Computed values

[PBE+U] BiCo2NaO4 (P4/nmm): unit cell volume = 239.5 Å³, number of formula units Z = 2
[r2SCAN+rVV10] Mg2CaCl6 (P-31m): unit cell volume (Z = 1) = 216.3 Å³, volume per atom = 24.03 Å³
[r²SCAN] NaCl-type ErP: cell volume V = 176.1 Å³, number of formula units Z = 4
[GGA-PBEsol] Ba2AgAs (R-3m): unit cell volume (hexagonal axes) = 454.7 Å³, number of formula units Z = 3, volume per atom = 37.89 Å³
[r²SCAN] ZnCaGe (P63/mmc): unit-cell volume (Z = 2) = 129.7 Å³, volume per atom = 21.61 Å³
[r2SCAN+rVV10] Sb2O3 (P21/c): unit cell volume (20 atoms) = 346.0 Å³
[revPBE] seligmannite (CuPbAsS3): unit-cell volume = 605.5 Å³, number of formula units Z = 4
[SevenNet-l3i5 (machine-learned potential)] PbSnGeCSi8 (P1): unit cell volume (Z = 1) = 253.6 Å³, volume per atom = 21.13 Å³
[r²SCAN] Cu3Ni2La2 (C2/m): unit cell volume (14 atoms) = 266.6 Å³, volume per atom = 19.04 Å³
[GGA-PBEsol] In2Ga3P3As2 (R3m): cell volume (hexagonal axes, 30 atoms) = 696.4 Å³, volume per atom = 23.21 Å³
[PET-OMAD-S+D3(BJ) (machine-learned potential)] CdZnTe2 (P-4m2): unit cell volume = 119.4 Å³, number of formula units Z = 1, volume per atom = 29.86 Å³
[GGA-PBEsol] AlCu5Co2 (Pmm2): volume of the unit cell (Z = 1) = 91.20 Å³
[LDA] Pb2SnSe3 (Immm): unit-cell volume = 330.3 Å³, number of atoms in the cell = 12
[MS-PBEl] Sc2C (P-3m1): conventional cell volume (3 atoms) = 55.52 Å³
[GGA-PBEsol] ZnTh2 (I4/mcm): volume of the conventional unit cell = 308.1 Å³, number of atoms in the cell = 12
[r²SCAN] V2SiMoC4 (P3m1): unit cell volume = 91.74 Å³, number of atoms in the cell = 8, volume per atom = 11.47 Å³
[r2SCAN+D3(BJ)] ScLuCF2 (C2/m): unit cell volume = 275.0 Å³, number of atoms in the cell = 20
[HSE06+D3] GeSi8C9 (P3m1): conventional cell volume = 184.0 Å³, number of atoms in the cell = 18, volume per atom = 10.22 Å³
[r²SCAN] Be4O3(SeO4) (P1): cell volume = 125.4 Å³, number of atoms in the cell = 12
[r2SCAN+rVV10] C26H20O4 (P-1): cell volume = 468.0 Å³, number of atoms in the cell = 50
[GGA-PBE] IrMn3N (P-4m2): unit cell volume (5 atoms) = 57.62 Å³
[PET-MAD-S 1.6 (machine-learned potential)] PbCs2O3 (Cmc21): unit cell volume (Z = 4) = 543.6 Å³, volume per atom = 22.65 Å³
[r²SCAN] CsCO2F (P21/m): unit cell volume = 217.4 Å³, number of formula units Z = 2, volume per atom = 21.74 Å³
[r²SCAN] HgCdZnSe3 (Imm2): conventional cell volume (12 atoms) = 322.6 Å³
[HSE] Al5Co2Ta (I4/mmm): unit-cell volume (Z = 2) = 214.8 Å³
[HSE06+D3(BJ)] V2TiReS8 (Pmm2): unit cell volume (12 atoms) = 197.0 Å³
[r²SCAN] InRu4Sc3 (C2/m): unit cell volume (Z = 2) = 261.1 Å³, volume per atom = 16.32 Å³
[r²SCAN] Ru2Sc2Tm3 (C2/c): unit cell volume = 643.7 Å³, number of formula units Z = 4
[rev-vdW-DF2] ordered PbSe0.5Te0.5 (Cm): volume of the unit cell (8 atoms) = 252.8 Å³, volume per atom = 31.59 Å³
[PET-OMat-S (machine-learned potential)] RuNbTa2N4 (Pmm2): unit cell volume (8 atoms) = 86.59 Å³
[SevenNet-l3i5+D3(BJ) (machine-learned potential)] Nb2TaSb3 (Imm2): unit-cell volume (Z = 4) = 491.1 Å³
[HSE] CrNbMo2W2C6 (Cm): unit-cell volume (Z = 2) = 241.7 Å³